Computed values

| compound | symmetry | system | functional | remark | result |
|---|---|---|---|---|---|
| 3C-silicon carbide | F4̄3m | - | r2SCAN | signs depend on the cell's orientation | e14 coefficient -0.09 C/m² |
| Hg₃S₂Te | Cc | Cc site ordering | AM05 | - | theoretical band gap 0.00 eV |
| olivine-type Ca₂GeO₄ (010)/cubic CaF₂ (110) | - | - | r2SCAN+rVV10 | - | work of interfacial separation 1.10 J/m2; minimum interfacial distance 2.21 Å; interface dipole Δ 0.605 eV |
| SrPdSn3 | I4mm | - | r2SCAN | metallic, and in good metals electrons carry most of the heat | electronic contribution to the thermal conductivity at 300 K (Wiedemann–Franz law) 31 W/mK; B/G ratio 3.23; longitudinal elastic wave velocity (vl) 3.60 km/s; transverse sound velocity 1.69 km/s; average elastic wave velocity vm 1.90 km/s; Debye temperature θD 190 K; minimum lattice contribution to the thermal conductivity 0.44 W/mK |
| PdTeSe | Pmn2₁ | - | r2SCAN | - | CIELAB lightness 75; CIELAB a* 2; b* (CIELAB color) 13; CIE 1976 a,b chroma 13 |
| a-Se₅₂Si₂₂Ge₁₉As₇ | - | - | r2SCAN+rVV10 | a learned potential made the glass | average BEC of As -0.61 e; average BEC of Ge 1.59 e; average BEC of Se -1.43 e; average BEC of Si 2.18 e |
| Rb₂Cu₂VTe₄ | C222 | - | r2SCAN+rVV10 | - | Rb 4p electron count per atom (filled states) 6.0; rubidium 4p band centre (filled states only, Fermi level at zero) -12.01 eV; Cu 3d electron count per atom (filled states) 9.8; copper 3d band centre (filled states only, Fermi level at zero) -2.67 eV; V 3d electron count per atom (filled states) 3.9; vanadium 3d band centre (filled states only, Fermi level at zero) -1.94 eV |
| Co₂TiIn | Fm3̄m | - | r2SCAN | - | atomic volume 14.0 Å³/atom |
| PdCu₂Au | P4/mmm | - | r2SCAN | - | Im ε_inter at ħω = 3 eV 9.5; Im ε_inter at ħω = 5 eV 5.1 |
| eta-Hf₃N₂ | R3̄m | - | PBEsol | - | G 142 GPa; Young's modulus E 350 GPa |
| TiRhCu | I4mm | - | MACE-MPA-0 (machine-learned potential) | doubtful: the cell is unstable against strain in DFT | G_VRH 60.74 GPa; polycrystalline Young's modulus (Hill) 162.1 GPa; elastic stiffness coefficient c11 205.6 GPa; elastic stiffness coefficient c12 171.6 GPa; elastic stiffness coefficient c13 109.5 GPa; elastic stiffness coefficient c33 277.0 GPa |
| In₃GaO₆ | R3̄ | - | r2SCAN | - | pressure coefficient of the highest-frequency mode 5.4 cm-1/GPa; −∂ln ν/∂ln V for the topmost phonon mode 1.41; min. Grüneisen γ (modes ≥ 50 cm-1) 0.3; B0 177 GPa |
| SrCaI₄ | P2/m | under biaxial strain of -1% in the (100) plane | r2SCAN+D3(BJ) | - | lowest ω_opt(Γ) (< 0 if imaginary) 38.39 cm⁻¹ |
| Sr2Ag4GaAl3 | P-4m2 | - | r2SCAN | - | mean Bader effective charge QB of Sr 1.39 e; mean Bader effective charge QB of Ag -1.32 e; mean Bader effective charge QB of Ga -0.11 e; mean Bader effective charge QB of Al 0.87 e |
| GeO₂N | P2/m | - | r2SCAN+rVV10 | - | B/G ratio 1.79; longitudinal elastic wave velocity (vl) 4.31 km/s; transverse sound velocity 2.44 km/s; average elastic wave velocity vm 2.71 km/s; Debye temperature θD 345 K; minimum lattice contribution to the thermal conductivity 0.93 W/mK |
| alpha-magnesium sulphate | - | - | r2SCAN | - | Frohlich mass (hole) 2.3 m₀; me* (Fröhlich model) 0.50 m₀ |